B<sub>2</sub>HfMnO<sub>6</sub> (R-3) / r2SCAN+U / density 5.65 g/cm3
cobalt beryllium arsenide (Co<sub>5</sub>Be<sub>4</sub>As) (R-3m) / DFT (r2SCAN) / density 7.35 g/cm3 / cohesive energy per atom 4.36 eV/atom / total density of states (TDOS) at E<sub>F</sub> 0.28 per eV per atom
strontium scandium uranium oxide (Sr<sub>2</sub>ScUO<sub>6</sub>) (I4/m) / DFT (PBE) / density 6.28 g/cm3 / cohesive energy per atom 6.48 eV/atom
BrFe<sub>2</sub>N (Pna2<sub>1</sub>) / r2SCAN+rVV10 / density 5.16 g/cm3 / cohesive energy per atom 4.20 eV/atom
lithium manganese tantalum oxide (LiMn<sub>2</sub>TaO<sub>6</sub>) (R3) / DFT (r2SCAN) / density 6.24 g/cm3 / formation energy with respect to competing phases 33 meV/atom / cohesive energy per atom 5.78 eV/atom
Ca2PtZn (Fm-3m) / DFT (r2SCAN) / density 6.41 g/cm3 / cohesive energy per atom 3.41 eV/atom / total density of states (TDOS) at E<sub>F</sub> 0.658 per eV per atom
CaMg3I8 (P-3m1) / r2SCAN+rVV10 / density 4.39 g/cm3 / formation energy with respect to competing phases 10 meV/atom / cohesive energy per atom 2.98 eV/atom
AsKMn<sub>4</sub>Sb<sub>2</sub> (P4/mmm) / DFT (r2SCAN) / density 4.83 g/cm3 / formation energy with respect to competing phases -9 meV/atom / cohesive energy per atom 3.13 eV/atom
uranium iron antimonide (U<sub>3</sub>Fe<sub>3</sub>Sb<sub>4</sub>) (I-43d) / DFT (PBE) / density 11.19 g/cm3 / formation energy with respect to competing phases -48 meV/atom / cohesive energy per atom 4.72 eV/atom / total density of states (TDOS) at E<sub>F</sub> 0.62 per eV per atom
potassium iron fluoride (K<sub>2</sub>FeF<sub>4</sub>) (I4/mmm) / r2SCAN+U+rVV10 / density 3.17 g/cm3 / formation energy with respect to competing phases -3 meV/atom
O<sub>9</sub>P<sub>3</sub>RbZn (R3) / DFT (r2SCAN) / density 2.97 g/cm3 / formation energy with respect to competing phases -11 meV/atom / cohesive energy per atom 5.02 eV/atom
titanium copper antimonide (Ti<sub>2</sub>CuSb<sub>3</sub>) (P-4m2) / DFT (r2SCAN) / density 7.35 g/cm3 / formation energy with respect to competing phases 71 meV/atom / cohesive energy per atom 3.81 eV/atom / total density of states (TDOS) at E<sub>F</sub> 0.61 per eV per atom